Calculated properties

Crystal	Symmetry	Case	Functional	Remark	Total magnetic moment per atom [μB per atom]
MoSTe	C2/m	keeping the HfSTe lattice	rVV10	-	0.52
KBaUS4	I4mm	-	r²SCAN+rVV10	-	0.00
HgIn4Te3	C2/m	-	r²SCAN+rVV10	-	0.00
AlSb2S4Br	C2/m	-	r²SCAN+rVV10	-	0.00
RbNbO3	R3m	-	DFT (r2SCAN)	-	0.00
TiPt2Al4	R-3m	-	vdW-DF-C09	-	0.06
Sr5P3	R-3m	-	DFT (r2SCAN)	the magnetic order is undecided	0.10
ScZrFeAl3	R3m	-	DFT (r2SCAN)	-	0.21
KBiTiVO6	Pma2	-	DFT (r2SCAN)	-	0.00
EuRuTeO6	P-31c	-	DFT (r2SCAN)	-	0.56
Ra2MgPtO6	Fm-3m	-	DFT (r2SCAN)	-	0.20
BaSr2Mn2O8	R3m	-	DFT (PBEsol)	-	0.31
Y3ScCu2	Pmc21	-	DFT (r2SCAN)	-	0.00
Mn13Fe3O32	C2/m	-	r²SCAN+U	-	0.94
Ir8Pt3Hg3CdGa3Al6	Pmm2	-	DFT (r2SCAN)	-	0.00
Sr3NbO6	P21/c	-	DFT (r2SCAN)	-	0.10
Bi2WO5(O2)	Pca21	-	r²SCAN+rVV10	-	0.00
NaV3(PO4)3	Ima2	-	DFT (r2SCAN)	-	0.00
NpIrSn	P-62m	-	PBEsol+SOC	-	0.98
Cs2Bi2PuS6	C2/m	-	r²SCAN+rVV10	-	0.00
Ti6NbZn	P4/mmm	-	DFT (r2SCAN)	-	0.45
Mo3N2	R-3m	-	rev-vdW-DF2	-	0.00
Co3NiMn4	Im-3m	-	AM05	-	2.13
NiTcI6	P-31m	-	r²SCAN+U+rVV10	-	0.00
Co2Se2BrCl	Pmm2	-	r²SCAN+rVV10	-	0.01
Ba2OTe	P4/nmm	-	DFT (r2SCAN)	-	0.00
BaV3NS4	P1	-	DFT (r2SCAN)	-	0.00
Rb4CuCd3F12	I4/mmm	-	DFT (r2SCAN)	-	0.05
La3Ni4	Cmcm	-	r²SCAN+rVV10	-	0.00
CoBe2B	Pnma	-	DFT (r2SCAN)	-	0.00
CoAlW2O8	P-1	-	r²SCAN+U	-	0.00
LiV3OF11	P21	-	r²SCAN+U+rVV10	-	0.00